DFT results

r2SCAN predicts that GaInLi2S4 (I-4) has a unit cell volume of 342.2 Å³ and a number of formula units Z of 2.

LDA gives zinc-blende AlP (F-43m) a unit cell volume (8 atoms) of 161.8 Å³.

HSE06 gives Os2As2TeSe (P-1) a unit cell volume (12 atoms) of 224.7 Å³.

r2SCAN gives AlGa2BP4 (Cm) a unit cell volume of 287.3 Å³ and a number of atoms in the cell of 16.

r2SCAN gives Ni2Rb3CsO4 (Amm2) a unit cell volume of 471.9 Å³, a number of atoms in the cell of 20 and a volume per atom of 23.59 Å³.

r2SCAN predicts that VO2F (Cc) has a unit cell volume of 596.2 Å³, a number of formula units Z of 12 and a volume per atom of 12.42 Å³.

OFR2 gives Ag2CdI4 (I-42m) a unit cell volume (Z = 2) of 507.0 Å³.

r2SCAN predicts that La2FePdO6 (C2/m) has a unit cell volume of 252.0 Å³, a number of formula units Z of 2 and a volume per atom of 12.60 Å³.

r2SCAN gives GaPt5Mg (P4/mmm) a unit cell volume of 111.3 Å³ and a number of atoms in the cell of 7.

r2SCAN+rVV10 predicts that Hg2ICl (P3m1) has a unit cell volume of 128.5 Å³ and a number of atoms in the cell of 4.

PET-OMat-S (machine-learned potential) predicts that MoWNb2O8 (Pmmm) (remark: doubtful: it relaxed to a cell whose proportions differ from the given one's by over 8%) has a unit cell volume of 148.9 Å³ and a number of formula units Z of 1.

PBE gives YGa2Al2N5 (Cm) a unit cell volume (Z = 2) of 210.2 Å³.

PBEsol gives Al4Ni (I4/mmm) a unit cell volume of 144.4 Å³, a number of atoms in the cell of 10 and a volume per atom of 14.44 Å³.

EAM (force field) predicts that gamma′-AlCu3 (remark: doubtful: it relaxed to a cell whose proportions differ from the given one's by over 8%) has a unit cell volume of 105.6 Å³ and a number of atoms in the cell of 8.

PBEsol gives PdCa3 (Pnma) a unit cell volume of 480.5 Å³ and a number of atoms in the cell of 16.

PBEsol gives rock-salt ZrN a unit cell volume of 94.32 Å³ and a number of atoms in the cell of 8.

r2SCAN predicts that Nb4Ti (Fmmm) has a unit cell volume (20 atoms) of 356.1 Å³ and a volume per atom of 17.80 Å³.

r2SCAN gives Be4ZrC3 (R-3m) a unit cell volume (hexagonal axes, Z = 3) of 202.6 Å³ and a volume per atom of 8.440 Å³.

PBEsol predicts that LiNO2 (Imm2) has a unit cell volume of 81.01 Å³, a number of atoms in the cell of 8 and a volume per atom of 10.13 Å³.

optB88-vdW gives Pt4S3Se5 (P3m1) a unit cell volume of 249.6 Å³, a number of atoms in the cell of 12 and a volume per atom of 20.80 Å³.

r2SCAN+U gives Ba2CuMgSb2F14 (P-1) a unit cell volume of 606.4 Å³ and a number of atoms in the cell of 40.

PBEsol predicts that Ir2NiCo9 (P-62m) has a unit cell volume (Z = 1) of 133.5 Å³ and a volume per atom of 11.12 Å³.

PBE predicts that In8N7As (Cm) has a unit cell volume of 558.3 Å³ and a number of formula units Z of 2.

LDA predicts that Pb4CGe3 (Amm2) has a unit cell volume of 416.8 Å³ and a number of atoms in the cell of 16.